Computed values

At the r2SCAN+rVV10 level, Nb<sub>2</sub>Sn<sub>5</sub> in F222, No. 22 shows a cell volume V (Z = 24) of 3872 Å³.
At the vdW-DF2 level, RbAg<sub>2</sub>SbS<sub>4</sub> in P3<sub>2</sub>21, No. 154 shows a cell volume V of 713.8 Å³ and a number of atoms in the cell of 24.